Calculated properties

crystal	space group	case	method	remark	result	expt.
Ta2Nb4C3N3	P3m1	-	rMS-RPBEl	-	volume 10.9 Å³ per atom	-
Ca2LaAu6	P6/mmm	-	DFT (r2SCAN)	-	permittivity at 633 nm (ε1) -4.7; permittivity at 633 nm (ε2) 12	-
amorphous Si34Ga20Te30Se16	-	-	r²SCAN+rVV10	a learned potential made the glass	harmonic heat capacity (500 K) 0.323 J/(g K); harmonic heat capacity (600 K) 0.327 J/(g K)	-
ScBi2SeS3Cl	Cm	+1.5% biaxial strain in the (001) plane	PET-OMat-S+D3(BJ) (machine-learned potential)	doubtful: it relaxed to a cell whose proportions differ from the given one's by over 8%	energy relative to the unstrained cell 3.665 meV/atom; mean in-plane stress, positive in tension 1.661 GPa	-
eitelite Na2Mg(CO3)2	-	-	hybrid DFT (HSE06)	-	calculated least direct gap 6.68 eV	-
HfNbRu2	P4/mmm	-	DFT (r2SCAN)	-	absorption of a small sphere in water (400 to 700 nm) 8.6 μm²/μm³; absorption of a small sphere in water (700 to 1350 nm) 5.2 μm²/μm³	-
Sr3B2N4	Immm	-	r²SCAN shifted to the HSE06 gap	-	calculated onset above band gap 0.59 eV; onset of direct absorption at 10 per μm 4.23 eV; direct absorption at 589 nm 0.00 per μm; efficiency of an ideal solar cell 0.5 μm thick by direct absorption 2.8 %	-
BaCaGe	P4/nmm	at 600 K	DFT (r2SCAN)	-	cubic forces at classical thermal displacements percent of harmonic 25; four phonon percent of heat carrying phonons scattering 27; tunnelling percent of conductivity 14	-
PdBr	R-3m	-	DFT (r2SCAN)	-	resistivity at 300 K of a square wire 8 nm wide in r2SCAN, with any correction for spin-orbit coupling 131.1 μΩ cm; Drude lifetime of the electrons at 300 K 13.4 fs; phonon-limited resistivity at 77 K by Ziman's formula in r2SCAN, with any correction for spin-orbit coupling 23.34 μΩ cm; plasma energy in r2SCAN 1.71 eV; rise of the phonon-limited resistivity with temperature at 300 K in r2SCAN, with any correction for spin-orbit coupling 0.350 % per K; ratio of the highest to the lowest resistivity by direction in r2SCAN, with any correction for spin-orbit coupling 2.77	-
Ga2SiS	I-42d	Ga-site Mn	r²SCAN with HSE06 band edges	further charges may be stable	zero phonon line (hole capture at charge -1) 1.07 eV; relaxation energy (hole capture at charge -1) 0.14 eV; mean phonon energy (hole capture at charge -1) 29 meV; emission peak if radiative (hole capture at charge -1) 0.93 eV	-
2H-tungsten diselenide	-	-	GW (G₀W₀@HSE06)	-	calculated band gap 1.49 eV	band gap = 1.2 eV (2H, bulk, indirect)
rhombohedral beta-copper(I) thiocyanate	-	Cu interstitial	r²SCAN with HSE06 band edges	-	unpaired electrons (charge +1) 0.00; unpaired electrons (charge -1) 0.00; unpaired electrons (charge -2) 1; unpaired electrons (charge -3) 0.00	-
β-Ga2O3(100) with a Zr2Ag overlayer	-	-	r²SCAN with HSE06 band edges	this method failed its lab check	electron barrier -0.11 eV; hole barrier 4.30 eV	-
BaPdSn3	I4mm	-	DFT (r2SCAN)	-	vibrational free energy (50 K) 18 meV/atom; vibrational free energy (100 K) 11 meV/atom; vibrational free energy (200 K) -18 meV/atom; vibrational free energy (298 K) -59 meV/atom; vibrational free energy (600 K) -229 meV/atom; vibrational free energy (1000 K) -514 meV/atom	-
BaPt2Sb2	P4/nmm	-	DFT (r2SCAN)	-	calculated band gap 0.00 eV	band gap = 0 eV (CaBe2Ge2 type, a metal, no gap)
film of stannite-type Ag2ZnSnS4(001) on tetragonal BaO2(001)	-	-	r²SCAN+rVV10	-	work of separation 0.56 J/m²; shortest distance across 2.72 Å; interface dipole 0.75 eV	-
Ta5Nb5W2	C2/m	-	DFT (r2SCAN)	-	reflectance (450 nm) 51 %; reflectance (550 nm) 51 %; reflectance (633 nm) 52 %; reflectance (650 nm) 52 %	-
Ca2MgZn2	Immm	-	DFT (r2SCAN)	-	quadrupole coupling size (Mg) 8.28 MHz; highest NQR line (Mg) 2.49 MHz; field gradient Vzz (Zn) 2.77 ×10²¹ V/m²; field gradient's asymmetry (Zn) 0.55; quadrupole coupling size (Zn) 8.17 MHz; highest NQR line (Zn) 2.33 MHz	-
Te3S	P3_121	-	r²SCAN+rVV10	-	net moment 0.00 μB per atom	-
Ho2Ni3Si5	Ibam	-	DFT (r2SCAN)	-	reflectance (450 nm) 48 %; reflectance (550 nm) 48 %; reflectance (633 nm) 48 %; reflectance (650 nm) 49 %	-
NaICl2	C2/c	+1% biaxial strain in the (001) plane	PBE0	without LO-TO splitting	top optical phonon 272 cm⁻¹	-
CsNaRuBr6	C2	-	r²SCAN+rVV10	-	net moment 0.00 μB per atom	-
CaTaNO2	Imma	-	SevenNet-0 (machine-learned potential)	without LO-TO splitting	top optical phonon 935 cm⁻¹	-
Gd4Ni6Al23	C2/m	-	DFT (r2SCAN)	-	net moment 0.00 μB per atom	-
CaCuP	P6_3/mmc	-	hybrid DFT (HSE06)	without LO-TO splitting	top optical phonon 293 cm⁻¹	-
FePt8Ga2	C2/m	-	DFT (r2SCAN)	-	site moments (Fe) 3.47 μB	-
Pb2NbO2(SeO3)2Cl	P2_1	O-on-Cl antisite defect, in the growth that favours it most	r²SCAN with HSE06 band edges	further charges may be stable	formation energy with Fermi level at valence band top (charge +1) 1.02 eV; formation energy with Fermi level at valence band top (charge 0) 1.71 eV; formation energy with Fermi level at valence band top (charge -1) 3.14 eV	-
AgCuAl2S4	I-42m	-	the study of doping limits (r²SCAN, against HSE06's band edges)	-	n-type doping limit below the conduction-band bottom 1.29 eV; p-type doping limit above the valence-band top -0.25 eV	-
barium disilicide	P4_332	at 300 K	DFT (r2SCAN)	-	cubic forces at classical thermal displacements percent of harmonic 22; four phonon percent of heat carrying phonons scattering 5; tunnelling percent of conductivity 4	-
Na2Li2Sr2CaSi2N6	Cm	-	DFT (r2SCAN)	-	energy of formation -0.92 eV per atom	-
CaSn3Se4	Pm	-	r²SCAN+rVV10	-	mean electron mass 0.20 electron masses	-
bct In(101) contact to cubic PbF2(110)	-	-	r²SCAN+rVV10 with HSE06 band edges	this method failed a lab check: a barrier's change between two metals on one substrate	electron barrier 1.52 eV; hole barrier 3.91 eV	-